First-principles data

1. Cr$_3$CoTe$_4$Br$_4$ (P1): optB88-vdW (remark: another spin order may be lower) total spin moment 9.0 μB/formula unit
2. CsSc$_2$In$_3$Te$_8$ (C2/m): r²SCAN+rVV10 total spin moment 0.00 μB/formula unit
3. CuBi (Pmma): optB86b-vdW total magnetic moment per formula unit 0.00 μB
4. Sr$_7$CdGa$_{16}$Te$_{16}$Se$_{16}$ (P2): HSEsol net moment per formula unit 0.00 μB
5. HfNbS (P4/nmm): r²SCAN+rVV10 magnetic moment 0.00 μB per formula unit
6. Sr$_3$Nb$_2$O$_8$ (R$\bar{3}$m): r2SCAN meta-GGA net moment 0.00 μB/formula unit
7. AgZn2InS4 (I-4): HSE06 hybrid DFT net magnetic moment per formula unit 0.00 μB
8. CaY2Ni9 (R-3m): r2SCAN meta-GGA magnetic moment 2.31 μB/formula unit
9. RbNiBiF6 (P3): DFT-LDA (remark: another spin order may be lower) net moment 2.00 μB per formula unit
10. NaCuCdS$_2$ (P3m1): r2SCAN meta-GGA magnetic moment per formula unit 0.00 μB
11. MgBeS$_2$ (I$\bar{4}$2d): r²SCAN+rVV10 net magnetic moment per formula unit 0.00 μB
12. SrMgTiO$_4$ (Cmc2$_1$): r2SCAN meta-GGA net magnetic moment per formula unit 0.00 μB
13. NaLiFeI$_5$ (C2/c): r²SCAN+U+rVV10 magnetic moment per formula unit 0.00 μB
14. Mn4Ta4Si7 (I4/mmm): DFT (PBE) (remark: another spin order may be lower) magnetic moment 4.38 μB per formula unit
15. Ce3Zn22 (I41/amd): r2SCAN meta-GGA total magnetic moment 0.00 μB/formula unit
16. Mo$_2$CrFe$_3$ (R$\bar{3}$m): r2SCAN meta-GGA net moment 0.00 μB/formula unit
17. Hf$_2$TaTiO$_8$ (Pmm2): DFT (PBEsol) (remark: another spin order may be lower) total spin moment 0.78 μB/formula unit
18. K$_3$Yb(OH)$_6$ (C2/c): r2SCAN meta-GGA (remark: the magnetic order is undecided) magnetic moment 1.00 μB per formula unit
19. MnPt7 (P4/mmm): r2SCAN meta-GGA total magnetic moment 0.00 μB per formula unit
20. Li3VH6 (R-3): r2SCAN meta-GGA total spin moment 0.00 μB per formula unit
21. Mn3I7Br (P3m1): r²SCAN+U+rVV10 net moment 13.00 μB per formula unit
22. Ti$_3$C$_2$N (Immm): r2SCAN meta-GGA magnetic moment per formula unit 0.00 μB
23. FeCoNi (P3m1): DFT (PBEsol) (remark: another spin order may be lower) net moment per formula unit 4.60 μB
24. TlCdNpCl6 (P-31c): r²SCAN+rVV10 total spin moment 4.00 μB per formula unit